{"formula": "tetragonal Pd4RhFe5", "sg": "No. 123", "xc": "DFT (r2SCAN)", "nearest-neighbour Fe–Rh distance [angstrom]": 2.59, "nearest-neighbour Fe–Pd distance [angstrom]": 2.67}
{"formula": "hexagonal Ru3Sc3Ge2B", "sg": "No. 189", "xc": "DFT (r2SCAN)", "nearest-neighbour Ru–B distance [angstrom]": 2.30, "nearest-neighbour Sc–B distance [angstrom]": 2.58, "nearest-neighbour Ru–Ge distance [angstrom]": 2.69}
{"formula": "Sr3CaCu2O6", "sg": "Cm", "xc": "DFT (r2SCAN)", "nearest-neighbour Cu–O distance [angstrom]": 1.93, "nearest-neighbour Ca–O distance [angstrom]": 2.44, "nearest-neighbour Sr–O distance [angstrom]": 2.45}
{"formula": "monoclinic Cu12La4Ba8O27", "sg": "No. 12", "xc": "DFT (r2SCAN)", "nearest-neighbour Cu–O distance [angstrom]": 1.80, "nearest-neighbour La–O distance [angstrom]": 2.49, "nearest-neighbour Ba–O distance [angstrom]": 2.74}
{"formula": "orthorhombic Cu3Si", "sg": "No. 65", "xc": "DFT (r2SCAN)", "shortest Cu–Cu distance [angstrom]": 2.52, "nearest-neighbour Cu–Si distance [angstrom]": 2.52}
{"formula": "La4Rh2Ag", "sg": "Cc", "xc": "DFT (r2SCAN)", "nearest-neighbour La–Rh distance [angstrom]": 2.73, "nearest-neighbour La–Ag distance [angstrom]": 3.00}
{"formula": "monoclinic Cr2Ag5F12", "sg": "No. 12", "xc": "r2SCAN+U", "nearest-neighbour Cr–F distance [angstrom]": 1.87, "nearest-neighbour Ag–F distance [angstrom]": 2.14}
{"formula": "trigonal Al2Pt2MgY", "sg": "No. 164", "xc": "DFT (r2SCAN)", "nearest-neighbour Pt–Al distance [angstrom]": 2.53, "nearest-neighbour Mg–Al distance [angstrom]": 2.83, "nearest-neighbour Y–Pt distance [angstrom]": 3.14}